We ran DFT (r2SCAN) on Ag2Cu2AlInGa2Se4Te4 [C2] (+1% biaxial strain in the (100) plane) and found that its energy relative to the unstrained cell is 1.466 meV/atom and its mean in-plane stress, positive in tension is 0.912 GPa. When CaZr2TeO8 [Cmmm] (-3% biaxial strain in the (001) plane) is calculated with SevenNet-l3i5+D3(BJ) (machine-learned potential), the energy relative to the unstrained cell is 21.46 meV/atom and the mean in-plane stress, positive in tension is -8.908 GPa.